Compound, Space group, Method, Result
HgZn4S3Te2, #160, Stillinger-Weber (force field), unit cell volume (hexagonal axes) 732.5 Å³; number of formula units Z 3; volume per atom 24.42 Å³
C12H8O4Pb, C2/c, r²SCAN+rVV10, unit cell volume (Z = 4) 1027 Å³; volume per atom 10.27 Å³
SnS, #215, r²SCAN+rVV10, volume of the conventional unit cell (Z = 4) 203.9 Å³
CuMnBr5, C2/c, r²SCAN+U+rVV10, volume of the conventional unit cell (28 atoms) 753.5 Å³
BaAl2HfO6, #155, DFT (PBEsol), volume of the unit cell (hexagonal axes) 320.9 Å³; number of atoms in the cell 30
AgInTe2, #122, r²SCAN+rVV10, unit cell volume 535.2 Å³; number of atoms in the cell 16; volume per atom 33.45 Å³
K2SiN2, #72, r2SCAN meta-GGA, cell volume 329.4 Å³; number of atoms in the cell 20
Gd3Pd6In2Sn3, Pmmn, PBE+U, unit cell volume (Z = 2) 594.2 Å³